formula, space group, case, theory, remark, result
AuCa4Cu3, #25, -, MS0, doubtful: it includes the strain energy of another functional's geometry, formation energy -0.30 eV/atom
monoclinic gallium sesquioxide, -, Ca_Ga defect, PBE0, -, E(0/+) - E_VBM 0.83 eV; E(-/0) - E_VBM 1.15 eV
B2Fe5SiZr2, #6, -, r²SCAN, -, shortest Fe–B bond length 2.10 angstrom; shortest Fe–Si bond length 2.43 angstrom; shortest Zr–B bond length 2.49 angstrom
Cl4HTl, #15, -, HSE06, -, computed direct band gap 3.56 eV; computed E_g (with SOC) 3.44 eV; computed minimum direct band gap with spin-orbit coupling 3.57 eV